The (Mg_{Al}–V_{Al}) defect complex in w-AlN was studied in PBE0 (remark: Mg_Al–v_Al can rearrange into a lower defect), where its (0/−) CTL above the VBM equals 1.91 eV, its (−/2−) CTL above the VBM equals 2.68 eV and its (2−/3−) CTL above the VBM equals 3.29 eV.

The (P_{Te}–V_{Cd}) defect complex in zinc-blende CdTe was studied in DFT-r2SCAN (remark: the host may rearrange around P_Te–v_Cd(+1); the host may rearrange around P_Te–v_Cd(-1); P_Te–v_Cd can rearrange into a lower defect), where its (+/−) CTL above the VBM equals 0.34 eV.

Within DFT-HSE06, the point defect Cl_{O} in ordered inverse spinel SnZn2O4 [P4_122, no. 91] (site 8d at 0.01 0.26 0.76) is found to have a (+/0) CTL above the VBM of 3.29 eV and a (+/0) CTL below the CBM of 0.03 eV.

The point defect Ti_{Ga} in O0.6Ga0.4 glass (mean over sites) was studied in DFT-HSE06 (remark: this method failed its lab check; a learned potential made the glass; often metastable), where its (+/0) CTL above the VBM equals 3.73 eV and its (+/0) CTL below the CBM equals 0.02 eV.